Q: What does DFT (LDA) give for Mg₄Ta₂O₉ [P3] (remark: doubtful: it includes the strain energy of another functional's geometry)?
A: The energy relative to the P-3c1 order with 50% unlike pairs is 297.9 meV/atom.